Simulation summary

According to hybrid DFT (HSE06), calcium chromate (CaCrO4) (I4_1/amd, no. 141) has a calculated E_gap of 3.68 eV.
At the hybrid DFT (HSE06) level, lithium tetrafluoroaluminate (LiAlF4) (F-43m, no. 216) shows a calculated E_gap of 9.26 eV.